With r2SCAN meta-GGA, we obtain for La12Y11InO24(O2)12 (Cm) a cell volume V (Z = 2) of 2030 Å³.
With rVV10, we obtain for 2H-niobium diselenide (P63/mmc) a cell volume V (6 atoms) of 138.2 Å³ and a volume per atom of 23.03 Å³.
With DFT-LDA, we obtain for Hg4STe2Se (Pmm2) a cell volume V of 237.4 Å³, a number of formula units Z of 1 and a volume per atom of 29.67 Å³.
With PBE+D3(BJ), we obtain for CuInAsCl (R3m) a cell volume V (hexagonal axes) of 301.7 Å³ and a number of atoms in the cell of 12.